Calculated properties

Crystal & Symmetry & Functional & Negative of the reaction energy for O$_{2}$ uptake [eV per molecule] \\
\hline
GaAlSb$_{2}$ & R3m, #160 & HSEsol & 10.20 \\